At the DFT (r2SCAN) level, tetragonal NiIr₃ (space group I4/mmm) shows a ⟨μ_spin(Ni)⟩ including induced moments of 1.25 Bohr magnetons.

According to PBEsol+U, tetragonal NiCoTeO₆ (space group P4₂nm) (remark: without LO-TO splitting) has a highest Γ-point phonon frequency of 729 cm⁻¹.

At the r2SCAN with HSE06 band edges level, the Al_Si defect in monoclinic TiSi₂O₆ (space group C2/c) (remark: further charges may be stable) shows a FWHM at 300 K of the luminescence from electron capture by a centre of charge 0 of 0.79 eV.

At the r2SCAN+rVV10 level, tetragonal AuGa₅Te₈ (space group P4̄2m) shows an in-plane (ab) hole effective mass of 0.50 m_e and a c-axis hole effective mass of 2.7 m_e.